{"formula": "La2NTeF", "sg": "I-4m2", "xc": "r²SCAN", "rms vibrational amplitude of lanthanum in the c direction at 298 K [Å]": 0.084, "u_rms of La perpendicular to c at 298 K [Å]": 0.087, "rms vibrational amplitude of nitrogen in the c direction at 298 K [Å]": 0.096, "u_rms of N perpendicular to c at 298 K [Å]": 0.084, "rms vibrational amplitude of tellurium in the c direction at 298 K [Å]": 0.104, "u_rms of Te perpendicular to c at 298 K [Å]": 0.102}
{"formula": "DyCoSi", "sg": "Pnma", "xc": "r²SCAN", "highest spin magnetic moment μ_spin in any atom-centred sphere with 4f moments left out [μ_B]": 1.01, "mean spin splitting ⟨ΔEs⟩ of the filled bands (topmost 1 eV) [eV]": 0.044, "mean spin-splitting energy over the first 1 eV of the unoccupied bands [eV]": 0.072, "max. current spin polarization P_max [%]": 14, "altermagnetic stabilisation energy, min E_other − min EAM [meV per magnetic atom]": 22}
{"formula": "RuWCo2", "sg": "Pmm2", "case": "SL with (m, n) = (1, 1)", "xc": "MS-PBEl", "density of states within about 0.4 eV of the Fermi energy [states/eV per atom]": 0.804, "spin polarization P close to the Fermi level [%]": 7.11, "largest single-site spin moment (m_max) [μ_B]": 0.932}
{"formula": "VSnSe4", "sg": "C2/m", "case": "in the unit cell of VPtSe4", "xc": "rev-vdW-DF2", "density of states within about 0.2 eV of the Fermi energy [states/eV per atom]": 0.551, "spin polarization P close to the Fermi level [%]": 34.63, "largest single-site spin moment (m_max) [μ_B]": 0.705}
{"formula": "Sr2Ca2Sb2S", "sg": "I4/mmm", "xc": "BEEF-vdW", "electron band mass [m0]": 0.28}
{"formula": "SrYAgS3", "sg": "C2/m", "case": "electrons", "xc": "r2SCAN+SOC", "largest ratio of power factor to scattering time at 300 K [×10¹⁰ W/(m K² s)]": 3.3, "largest ratio of power factor to scattering time at 600 K [×10¹⁰ W/(m K² s)]": 9.2, "largest ratio of power factor to scattering time at 900 K [×10¹⁰ W/(m K² s)]": 16}
{"formula": "NiAu8", "sg": "I4/mmm", "xc": "r²SCAN", "volume per atom [Å^3/atom]": 16.8}
{"formula": "Ga5Al", "sg": "Cmmm", "xc": "r²SCAN", "mean Bader basin volume V_Bader of Ga [Å^3]": 18.0, "mean Bader basin volume V_Bader of Al [Å^3]": 14.3}